Cu2PtPdSc4 (space group R-3m) by DFT (r2SCAN) -> g(EF) 0.67 per eV per atom
AuCa2N (space group R-3m), constrained to the Ba2AuN lattice by hybrid DFT (HSE06) -> average nearest-neighbor distance ⟨dNN⟩ 2.897 Å, mean bond length between the Ca site and its 3 nearest neighbours 2.657 Å
FeMn4Ge3 (space group P-31m) by DFT (r2SCAN) -> bulk modulus K 108 GPa
La2OSeF2 (space group R-3m) by r²SCAN shifted to the HSE06 gap -> refractive index at 589 nm (E ⊥ c) 2.16, index of refraction for c-polarized light (589 nm) 2.19
Hg2AgBS4 (space group Pmn21) by DFT (r2SCAN) -> cV(298 K) 0.269 J g⁻¹ K⁻¹
MgMo6S8 (space group R-3) by DFT (r2SCAN) (remark: metallic, and in good metals electrons carry most of the heat) -> Pugh ratio (K/G) 3.66, longitudinal wave velocity 4.40 km/s, speed of sound (transverse waves) 1.97 km/s, mean sound speed 2.22 km/s, Debye characteristic temperature 251 K, κ_min 0.67 W/m-K
SnSc7 (space group Fm-3m) by DFT (r2SCAN) (remark: With all its spins parallel, the crystal lies 3.4 meV per spin above this order in r2SCAN, which is far less than in the model. So its spins don't follow the model, and none of these values can be relied on) -> antiferromagnetic ordering temperature 225 K, magnetic ordering temperature in the mean-field approximation 295 K, ΘCW 49 K, spin wave (SW) bandwidth WSW 172 meV, fastest spin-wave speed 30 km/s
MnCaTe2O8 (space group C2/m) by DFT (PBEsol) -> Debye characteristic temperature from elastic data 382.9 K
TaYO4 (space group P21/c) by DFT (r2SCAN) -> electron effective mass along c 0.35 mₑ, me* along b 0.81 mₑ, effective mass of electrons normal to the (100) plane 12 mₑ
Ge5S2Se2Te (space group R3m) by hybrid DFT (HSE06) -> calculated minimum direct band gap 0.881 eV
Pt2Ga3/Ge(001) interface by DFT (r2SCAN) -> interface energy per unit area 0.74 J/m2
PtTaGe (space group Pnma) by DFT (r2SCAN) -> size of the Ge NMR quadrupolar coupling CQ 8.04 MHz, position of the highest-frequency peak in the germanium NQR spectrum 1.34 MHz
Ni(111) on WO2(100) (tugarinovite structure) by r²SCAN+rVV10 (remark: this method failed its lab check) -> work of separation W_sep 2.07 J/m2, Wad (capped at 2γ_metal) 2.07 J/m2, equilibrium contact angle 99 degrees
Li2CN2 (space group I4/mmm), Pr_Li by r²SCAN with HSE06 band edges -> number of unpaired non-4f electrons (q = +2) 0.00, number of unpaired non-4f electrons (q = +1) 1, number of unpaired non-4f electrons (q = 0) 0.00, number of unpaired non-4f electrons (q = -1) 1
Am6ZnSi2S14 (space group P3) by DFT (r2SCAN) -> average volume of zinc atoms by Bader partitioning 11.1 Å3, average volume of americium atoms by Bader partitioning 19.8 Å3, average volume of silicon atoms by Bader partitioning 5.3 Å3, average volume of sulfur atoms by Bader partitioning 25.7 Å3
KB2SbO6 (space group R-3) by DFT (PBEsol) -> bulk modulus K 62 GPa